First-principles data

Formula, Method, 248 nm k value of the film, 248 nm refractive index (RI) of the film
2H-barium cobaltite, "r2SCAN, with independent particles", 0.99, 1.85